At the r2SCAN+rVV10 level, C₆H₆N₄O₂ in P-1 shows a N 2p orbital occupancy per atom of 3.7 and an occupied N 2p band center relative to the valence band maximum of -4.48 eV. At the r2SCAN meta-GGA level, MgRh4Sn6 in I-42m shows an average Bader volume per Mg atom of 7.8 Å3, an average Bader volume per Rh atom of 21.4 Å3 and an average Bader volume per Sn atom of 22.6 Å3. According to r2SCAN meta-GGA, Sr₄CaMg in P4/mmm (remark: metallic, and in good metals electrons carry most of the heat) has a B/G of 2.27, a speed of sound (longitudinal) of 3.11 km/s, a transverse speed of sound of 1.64 km/s, a mean sound velocity vm of 1.83 km/s, a Debye temperature of 150 K and a minimal lattice thermal conductivity (k_min) of 0.27 W/(m K). At the SCAN+rVV10 level, Co₈BC₃ in C2/m (spin-restricted) shows a density of states N(E) averaged over approximately EF ± 0.4 eV of 1.005 states/eV per atom. According to r2SCAN+rVV10, C23H14O in P-1 has a theoretical Eg (direct) of 1.98 eV. At the r2SCAN+rVV10 level, a ScAs (100)/Pd₇Se₂ (001) junction shows a separation work of 1.88 J/m², a shortest distance across the interface of 2.51 Å and a junction contact potential of -0.62 eV. According to r2SCAN with spin–orbit coupling, electrons in LiBiPd2O4 in P4/nmm (remark: The undoped crystal's own electrons and holes change the coefficient by 10 μV/K or more up to 10¹⁸ per cm³ at 600 K and up to 10¹⁹ at 900 K, and the second set's often at heavier doping and lower temperature too. Those values hang on the gap, and on giving electrons and holes the same relaxation time. r2SCAN usually makes a gap too narrow. HSE06 gives these bands a gap of 1.66 eV) has a maximum PF/τ at 300 K of 5.7 ×10¹⁰ W/(m K² s), a maximum PF/τ at 600 K of 15 ×10¹⁰ W/(m K² s) and a maximum PF/τ at 900 K of 26 ×10¹⁰ W/(m K² s). According to OFR2, CoNi₂ in C2/m has a magnetization M of 0.99 μB/atom.